Computed values

Calculations on YSc2AlN4 in Cm with GGA-PBEsol yield a volume of the conventional unit cell (Z = 2) of 182.3 Å³.
Calculations on LiLuW2O8 in P2/c with r2SCANh yield a unit cell volume of 283.7 Å³, a number of formula units Z of 2 and a volume per atom of 11.82 Å³.